Simulation summary

BaAl2S4 (Cccm) | r²SCAN and r²SCAN+rVV10 | low-frequency dielectric constant 7
Na4NpO5 (#87) | r²SCAN and HSE06 | low-frequency dielectric constant 10
GeOF2 (Pnna) | r²SCAN and r²SCAN+rVV10 | low-frequency dielectric constant 4
Ga2V2O7 (#15) | r²SCAN+U and HSE06 | low-frequency dielectric constant 16
Pb4TiO6 (#9) | DFT-r2SCAN | low-frequency dielectric constant 23
YTeH (#194) | DFT-PBEsol | low-frequency dielectric constant 16
AgCd2AlSe4 (I-42m) | DFT-PBEsol (remark: doubtful) | low-frequency dielectric constant 11
YScS3 (#62) | DFT-r2SCAN | low-frequency dielectric constant 20
LaTiTaO6 (Pna21) | DFT-r2SCAN | low-frequency dielectric constant 72; vs experiment: LaTiTaO6 (phase not stated): static permittivity = 24.4 (ceramic, microwave frequency)
Ca3AlN3 (P21/c) | DFT-r2SCAN | low-frequency dielectric constant 18
AgMgInSe3 (#8) | r²SCAN and r²SCAN+rVV10 | low-frequency dielectric constant 9
BeZn4SeTe4 (Imm2) | DFT-r2SCAN | low-frequency dielectric constant 10